DFT results

| Compound | Space group | Functional | Raman scattering efficiency of the most intense mode [×10⁻⁹ per cm per sr] | Total Raman scattering efficiency S [×10⁻⁹ per cm per sr] |
|---|---|---|---|---|
| Ti3InN | Pm-3m | r2SCAN meta-GGA | 0 | 0 |
| AuCu3-type Pd₃Sc | - | r2SCAN meta-GGA | 0 | 0 |
| L10 IrMn | P4/mmm, tetragonal | r2SCAN meta-GGA | 0 | 0 |